Calculated properties

YRhP in P213 by r2SCAN meta-GGA => EFG tensor eigenvalue Vzz for Y 3.50 ×10²¹ V/m², EFG asymmetry (Y) 0.00, EFG tensor eigenvalue Vzz for Rh 6.35 ×10²¹ V/m², EFG asymmetry (Rh) 0.00, EFG tensor eigenvalue Vzz for P -0.17 ×10²¹ V/m², EFG asymmetry (P) 0.00
Np(PO4)Cl in #12 by r²SCAN+U => EFG tensor eigenvalue Vzz for P 2.15 ×10²¹ V/m², EFG asymmetry (P) 0.77, EFG tensor eigenvalue Vzz for Cl 5.77 ×10²¹ V/m², EFG asymmetry (Cl) 0.76, Cl NQCC (absolute value) 11.4 MHz, highest Cl NQR frequency 6.22 MHz
CuAu2Zn in P4/mmm by r2SCAN meta-GGA => EFG tensor eigenvalue Vzz for Cu 0.72 ×10²¹ V/m², EFG asymmetry (Cu) 0.00, Cu NQCC (absolute value) 3.85 MHz, highest Cu NQR frequency 1.93 MHz, EFG tensor eigenvalue Vzz for Zn -0.55 ×10²¹ V/m², EFG asymmetry (Zn) 0.00
TlCr3O8 in C2/m by r²SCAN+U => EFG tensor eigenvalue Vzz for Tl -11.0 ×10²¹ V/m², EFG asymmetry (Tl) 0.16